Computed values

r²SCAN run on Au4Ag3Pd2 (C2/m) finished: states at the Fermi level per eV per atom of its element (Pd 4d) = 0.27, states at the Fermi level per eV per atom of its element (Ag 4d) = 0.046, states at the Fermi level per eV per atom of its element (Au 5d) = 0.079
r2SCAN+D3(BJ) run on MoNbSe4 (P-3m1), +0.75% axial strain in the [11-20] direction finished: mean transverse strain = -0.171 %
r2SCAN + spin-orbit coupling run on SnCa3F2 (Cmcm), positive charge carriers (holes) (remark: The undoped crystal's own electrons and holes change the coefficient by 10 μV/K or more up to 10¹⁸ per cm³ at 900 K, and the second set's often at heavier doping and lower temperature too. Those values hang on the gap, and on giving electrons and holes the same relaxation time. r2SCAN usually makes a gap too narrow. HSE06 gives these bands a gap of 1.39 eV) finished: highest power factor over relaxation time (300 K) = 7.2 ×10¹⁰ W/(m K² s), highest power factor over relaxation time (600 K) = 14 ×10¹⁰ W/(m K² s), highest power factor over relaxation time (900 K) = 24 ×10¹⁰ W/(m K² s)
SevenNet-l3i5 (machine-learned potential) run on Pb4GeS4Se (R3m) (remark: without LO-TO splitting) finished: top optical phonon = 234 cm-1
r²SCAN run on YFe2Ga (Pmma) finished: elastic constant (C11) = 167 GPa, elastic constant (C12) = 57.5 GPa, elastic constant (C13) = 40.0 GPa, elastic constant (C22) = 178 GPa, elastic constant (C23) = 54.6 GPa, elastic constant (C33) = 156 GPa
r2SCAN+rVV10 run on Cd3Pd5 (I4/mmm) finished: net moment = 0.00 μB/atom
GGA-PBEsol run on ZnS (P3m1) finished: energy of formation = -0.83 eV/atom; vs measured: ZnS (zinc blende, F-43m): formation enthalpy = -49.2 kcal/mol (298 K)
r2SCAN+U run on FeCo2O4(011) (Imma), terminated by half a plane of Fe over Co, from the bulk band edges finished: surface ionization energy = 4.24 eV
r2SCAN+rVV10 run on AuGeTe2 (Pmm2) finished: states at the Fermi level per eV per atom of its element (Au 5d) = 0.19, states at the Fermi level per eV per atom of its element (Ge 4s) = 0.048, states at the Fermi level per eV per atom of its element (Ge 4p) = 0.15, states at the Fermi level per eV per atom of its element (Te 5s) = 0.019, states at the Fermi level per eV per atom of its element (Te 5p) = 0.37
r²SCAN run on NdB4(110) (P4/mbm), terminated by B over 2 B finished: work function = 4.71 eV
r2SCAN+U run on SnFeMgLaO6 (Pc) finished: mean Bader basin volume (Mg) = 5.4 Å³, mean Bader basin volume (La) = 17.1 Å³, mean Bader basin volume (Fe) = 7.6 Å³, mean Bader basin volume (Sn) = 9.7 Å³, mean Bader basin volume (O) = 13.1 Å³
r2SCAN+U+rVV10 run on CoZn2Br6 (Ibam) finished: energy above hull = 38 meV/atom, density = 4.09 g/cm³
HSE run on Ga3AlP4 (P-43m), Si on Ga's site (remark: further charges may be stable) finished: transition level above valence band (+1/0) = 2.25 eV, transition level below conduction band (+1/0) = 0.04 eV
r2SCAN+rVV10 run on MgLaKBr6 (P-31c) finished: field gradient Vzz (Br) = -9.00 ×10²¹ V/m², field gradient's asymmetry (Br) = 0.64, quadrupole coupling size (Br) = 67.2 MHz, highest NQR line (Br) = 35.8 MHz
r²SCAN run on NiVO4 (C2/c), neutral O vacancy, O-rich finished: defect formation energy = 0.92 eV
HSE run on diamond cubic Si, Sn_Si-Au_Si pair (remark: another spin is within 0.1 eV) finished: net spin moment (charge +1) = 2 μB